Simulation summary

formula  symmetry  theory  result
Be2CdSe3  Fdd2, no. 43  r2SCAN  formation energy -0.83 eV per atom
GaInPt2Pd2Na4  P2/m, no. 10  r2SCAN  magnetic moment 0.00 μB per atom
Ta4HgTe2  I4/mmm  r2SCAN  volume 25.2 Å³ per atom
orthorhombic YSi(010) grown on orthorhombic AlTaO4(010), lattice match 2  -  r2SCAN+rVV10  shortest distance across 2.24 Å; interface dipole -0.536 eV